First-principles data

r2SCAN meta-GGA gives InAg6Ca2 (space group P-3m1, #164) a DOS at the Fermi level of 0.40 per eV per atom.
r²SCAN+rVV10 gives PtSe (space group R-3m, #166) a DOS at the Fermi level of 0.51 per eV per atom.
r2SCAN meta-GGA predicts that Cu2ScLaAs4 (space group P4mm, #99) has a DOS at the Fermi level of 0.23 per eV per atom.
r2SCAN meta-GGA predicts that Ir6FeCr5 (space group Immm, #71) has a DOS at the Fermi level of 0.92 per eV per atom.
r2SCAN meta-GGA predicts that RhAcK2O5 (space group Immm, #71) has a DOS at the Fermi level of 0.14 per eV per atom.
r²SCAN+U gives GaFe2Sr3O9 (space group P-3m1, #164) a DOS at the Fermi level of 0.25 per eV per atom.
r2SCAN meta-GGA gives Sc5TiIn6 (space group Immm) a DOS at the Fermi level of 0.48 per eV per atom.
r2SCAN meta-GGA gives PdY2Ca (space group P4/mmm, #123) a DOS at the Fermi level of 0.89 per eV per atom.